{"formula": "Ba₂Ag₂HfSe₄S", "sg": "Cm, #8", "xc": "TASK", "electron band mass [m_e]": 0.50}
{"formula": "Cs₂AlGaF₈", "sg": "I4/mmm, #139", "xc": "DFT-PBEsol", "orientationally averaged electronic relative permittivity ε_r,∞": 2.334, "long-wavelength refractive index n_∞ averaged over polarisation directions": 1.528, "signed birefringence (n_ε − n_ω)": -0.019}